First-principles data

| Formula | Method | Result |
|---|---|---|
| CoGe(001) on top of Cu₃TaSe₄(100) | r2SCAN+rVV10 | minimum distance across the interface d_min 2.27 angstrom |
| NdZn(100) on top of Ge(100) | r2SCAN+rVV10 | minimum distance across the interface d_min 2.83 angstrom; interface dipole -1.01 eV |
| ZrH₂(101) on top of HfSiO₄(100) | r2SCAN+rVV10 | minimum distance across the interface d_min 2.10 angstrom; interface dipole -0.25 eV |
| Im-3m Fe(110) on Pm-3m KZnF3(110), fit 2 | r2SCAN+rVV10 | minimum distance across the interface d_min 2.08 angstrom; interface dipole 0.0600 eV |
| R-3m Sb(0001) on P-3m1 MgI2(0001) | r2SCAN+rVV10 | minimum distance across the interface d_min 4.17 angstrom; interface dipole 0.292 eV |
| SrSi₆N₈(010) on top of trigonal SiO₂(10-10) | r2SCAN+rVV10 | minimum distance across the interface d_min 1.64 angstrom |
| Mo₃Si(100) on top of SiC₂N₄(100) | r2SCAN+rVV10 | minimum distance across the interface d_min 2.28 angstrom; interface dipole -1.32 eV |
| RuO₂(110) on top of PdS(101) | r2SCAN+rVV10 | minimum distance across the interface d_min 2.10 angstrom; interface dipole 0.0551 eV |
| Fm-3m Au(100) on I-42m Cu2ZnSiTe4(001) | r2SCAN+rVV10 | minimum distance across the interface d_min 2.63 angstrom; interface dipole 0.720 eV |
| PtCoO₂(11-20) on top of ZrSiO₄(110) | r2SCAN+rVV10 | minimum distance across the interface d_min 1.89 angstrom; interface dipole 0.06 eV |
| Lu(0001) on top of InSe(0001) [P-6m2] | r2SCAN+rVV10 | minimum distance across the interface d_min 2.58 angstrom; interface dipole -1.75 eV |
| Ti₃Al(10-10) on top of BAs(110) | r2SCAN+rVV10 | minimum distance across the interface d_min 2.28 angstrom; interface dipole -0.35 eV |
| Fm-3m Ir(100) on P63/m Si3N4(10-10) | r2SCAN+rVV10 | minimum distance across the interface d_min 2.04 angstrom; interface dipole 0.21 eV |
| LaMg₃(110) on top of La₂Zr₂O₇(110) | r2SCAN+rVV10 | minimum distance across the interface d_min 2.04 angstrom; interface dipole 1.39 eV |
| HfTe₂(0001) on top of Cs₂S₃(110) | r2SCAN+rVV10 | minimum distance across the interface d_min 3.53 angstrom; interface dipole 1.42 eV |
| ZrB₁₂(110) on top of Ba₂TiO₄(10-1) | r2SCAN+rVV10 | minimum distance across the interface d_min 1.47 angstrom; interface dipole 2.95 eV |